DFT results

Calculations on a nanosheet of HfSnS2Se2 (Pm) (1 layer) with optB88-vdW yield a cleavage energy of 0.32 J m-2.

Calculations on Pb2Ru(CN)6 (P-3) with r2SCAN+rVV10 yield a lowest optical phonon frequency of 64 cm⁻¹, a highest zone-centre vibrational frequency including the LO shift of 2179 cm⁻¹, a total hyperbolic bandwidth of 101 cm⁻¹ and an ω_min of the polar optical modes of 84 cm⁻¹.

With r²SCAN, we obtain for Ca4Si9O19F6 (P2) an electronic dielectric constant of 2.32, a lowest Γ-point optical vibrational wavenumber of 29 cm⁻¹ and a highest zone-centre vibrational frequency including the LO shift of 1249 cm⁻¹.

Calculations on KAuTe (Cmcm) with GGA-PBE yield a net magnetization of 0.00 μB/atom.

With r2SCAN+U, we obtain for LiCr3O6 (R3) a largest atom-resolved magnetic moment of 2.20 Bohr magnetons, a net magnetization of 0.87 T, a magnitude of the spin polarization at the Fermi level of 100 % and an energy by which FM order is favored over the best competing order of 10.5 meV per magnetic atom.

With r²SCAN, we obtain for Pb3O4 (Pbam) a net magnetization of 0.00 μB/atom.

Calculations on ordered Sc0.5Al0.5N (P4/mmm) (+3.6% uniaxial strain along [110], other dimensions held) with GGA-PBE yield a computed smallest direct gap of 0.761 eV.

With GGA-PBEsol, we obtain for CdZn2S3 (I-4m2) (remark: without LO-TO splitting) a highest-frequency Γ mode without LO–TO splitting of 317 cm⁻¹.

Calculations on Li11Si6As5Te22 (C2) with r2SCAN+rVV10 yield a volume per atom of 26.5 Å³/atom.

With r2SCAN+rVV10, we obtain for BaNH (barium imide) (Pnma) a volume per atom of 17.0 Å³/atom.

With GGA-PBE, we obtain for LaMnGe3 (Pm-3m) a net magnetization of 0.46 μB/atom.

With PBE+D3(BJ), we obtain for a nanosheet of Janus PtSSe (2 layers) a cleavage energy of 0.72 J m-2.

With PBEsol+DMFT at 600 K with no U on the anions, we obtain for Na2FeO3 (C2/m) (double counting: following, kelvin: 600) a minimum of the magnetic-ion character at the VBM and at the CBM (DMFT, 0 if gapless or if the gap is set by a wide band) of 44 %.

Calculations on SrIr2Ge2 (I4/mmm) (element: Ge) with PBEsol, harmonic yield a minimum PBEsol ω_opt at Γ (< 0 if imaginary) of 118 cm⁻¹, a PBEsol maximum zone-center phonon frequency without the nonanalytic term of 252 cm⁻¹, a lowest cell-doubling zone-boundary phonon frequency from PBEsol (imaginary frequencies given as negative) of 59 cm⁻¹, a largest imaginary phonon frequency from PBEsol (shown as negative, 0 if none) of 0 cm⁻¹, a highest phonon frequency calculated with PBEsol of 253 cm⁻¹ and an average phonon frequency (PBEsol) of 157 cm⁻¹.

Calculations on Bi2Se3 (bismuth triselenide) (R-3c) (no spin) with r2SCAN+rVV10 yield an E_form of -0.36 eV per atom. In the lab, Bi2Se3 (R-3m) shows a formation enthalpy of -33.45 kcal/mol (298 K, thermochemical measurement).

Calculations on LiMnPO5 (C2) with r2SCAN+U yield a ρ_calc of 3.35 g/cm³.

With r2SCAN+rVV10, we obtain for rhombohedral lanthanum tungsten nitride a ρ_calc of 9.43 g/cm³, a decomposition energy ΔEd (compound minus competing phases) of -121 meV per atom and a cohesion energy of 6.69 eV per atom.

Calculations on NbVRuC (P-6m2) with GGA-PBEsol yield a lowest zone-center optical phonon frequency (negative if imaginary) of 51.40 cm⁻¹.

With r2SCAN+D3(BJ), we obtain for a nanosheet of ZrSn2S3Se3 (Cm) (2 layers) a cleavage energy of 0.30 J m-2.

Calculations on FeB-type manganese monoboride (Pnma) with GGA-PBE yield a largest atom-resolved magnetic moment of 1.81 Bohr magnetons, a net magnetization of 1.29 T, a magnitude of the spin polarization at the Fermi level of 32 % and an energy by which FM order is favored over the best competing order of 68 meV per magnetic atom. In the lab, it shows a saturation moment per atom of 0.97 μB (0 K).

Calculations on the (110) face of bcc molybdenum (4.5 Å film) with GGA-PBEsol yield an electronic density of states near the Fermi level (within about 0.2 eV) of 1.056 states/eV per atom.

With GGA-PBE, we obtain for AgSbNCl (R3m) a computed smallest direct gap of 1.108 eV.

Calculations on F substituting for O (next to 4 Be) in Be3CuO4 (Amm2) (1 in 16) with r²SCAN (remark: doubtful: it includes the strain energy of another functional's geometry) yield a ΔE_sub of -1.61 eV.

Calculations on ScCo3B2 (P6/mmm) with r²SCAN yield a ρ_calc of 6.68 g/cm³ and a N(EF) of 0.349 per eV per atom.